Simulation summary

SnOS (Pnma); r2SCAN+rVV10; unit cell volume 224.6 Å³; number of atoms in the cell 12; volume per atom 18.72 Å³
TiBrCl3 (P1); PBE+D3(BJ); unit cell volume (10 atoms) 259.0 Å³; volume per atom 25.90 Å³
La4CoPdSn8 (Cm); PET-OMat-S (machine-learned potential); unit cell volume (28 atoms) 753.4 Å³; volume per atom 26.91 Å³
K2ZnCl4 (I4/mmm); r2SCAN+D3(BJ)-ATM; unit cell volume (14 atoms) 365.4 Å³
LiCdC12 (P6/mmm); PBEsol; unit cell volume 169.3 Å³; number of formula units Z 1; volume per atom 12.10 Å³
Bi2SeO6 (Ccce); HSE06; unit cell volume (36 atoms) 499.4 Å³; volume per atom 13.87 Å³
Ca3LaAg2 (Pmc21); r²SCAN; unit cell volume 368.2 Å³; number of atoms in the cell 12
CSi3 (P3m1); LDA; unit cell volume 56.50 Å³; number of atoms in the cell 4; volume per atom 14.13 Å³
SiS2 (P63/mmc); r2SCAN+D3(BJ); unit cell volume (6 atoms) 108.0 Å³; volume per atom 18.00 Å³
MgLi2SiS4 (I-42m); PBEsol; unit cell volume 315.4 Å³; number of formula units Z 2
SnGe (P63mc); mBEEF; unit cell volume 116.2 Å³; number of atoms in the cell 4; volume per atom 29.04 Å³
LaFeSbO6 (P1); r²SCAN; unit cell volume 237.1 Å³; number of atoms in the cell 18
PdFe4Ni2 (P-1); MACE-MPA-0 (machine-learned potential); unit cell volume 85.99 Å³; number of formula units Z 1
CuCo2VS4 (Cmm2); r²SCAN; unit cell volume (Z = 2) 302.1 Å³; volume per atom 18.88 Å³
SiS (C2/m); vdW-DF2; unit cell volume 202.0 Å³; number of atoms in the cell 8
NaBrO3 (P213); r²SCAN; unit cell volume (Z = 4) 297.0 Å³
LaAuAs (I41md); PBEsol; unit cell volume (Z = 4) 279.8 Å³
Sc3BiSe6 (P21/m); PET-OMat-S (machine-learned potential); unit cell volume (Z = 2) 489.3 Å³
ZnNbN (Pm); r²SCAN; unit cell volume 916.5 Å³; number of atoms in the cell 75
Ba2Fe2OSe2F2 (I4/mmm); HSE06; unit cell volume (18 atoms) 348.4 Å³
Hf2TiCN2 (Imm2); PET-OMat-S (machine-learned potential); unit cell volume (Z = 2) 136.0 Å³
Sn4Se3S5 (Cm); PET-MAD-S 1.6+D3(BJ) (machine-learned potential); unit cell volume (24 atoms) 578.1 Å³; volume per atom 24.09 Å³
TiNbWAl (P4mm); r²SCAN; unit cell volume 65.86 Å³; number of formula units Z 1
ScVPt6 (Fm-3m); r²SCAN; unit cell volume 488.0 Å³; number of atoms in the cell 32